Calculations on Zn2Si2PAs3 [C2] with DFT-PBEsol yield a volume of 20.7 Å³ per atom.
With r²SCAN+rVV10, we obtain for orthorhombic IrSnK3Cl8 [Pmn2_1] a field gradient Vzz (Sn) of -29.9 ×10²¹ V/m² and a field gradient's asymmetry (Sn) of 0.13.
Calculations on akimotoite (MgSiO3) [R-3] (-1.5% uniaxial strain along [1-100]) with DFT-PBEsol yield a mean electron effective mass of 0.39 electron masses.
Calculations on Hf2ZrNiPt2Al3 [Amm2] with DFT-r2SCAN yield an electrons per atom (filled shells, Hf 5d) of 3.0, a band centre from the Fermi level (filled shells, Hf 5d) of -3.03 eV, an electrons per atom (filled shells, Zr 4d) of 3.0, a band centre from the Fermi level (filled shells, Zr 4d) of -2.78 eV, an electrons per atom (filled shells, Ni 3d) of 8.9 and a band centre from the Fermi level (filled shells, Ni 3d) of -2.52 eV.